Calculated properties

With HSEsol+SOC, we obtain for NbMoRuPt (space group No. 40) a unit cell volume of 240.6 Å³, a number of atoms in the cell of 16 and a volume per atom of 15.04 Å³.

Calculations on Mg3CdSb8 (space group No. 1) with r2SCAN+rVV10 yield a unit cell volume (12 atoms) of 426.4 Å³ and a volume per atom of 35.53 Å³.

With PBEsol, we obtain for Ti3AlN (space group No. 63) a unit cell volume (20 atoms) of 271.6 Å³.

Calculations on GaAl3P2Sb2 (space group No. 8) with HSEsol+SOC yield a unit cell volume of 384.0 Å³ and a number of formula units Z of 2.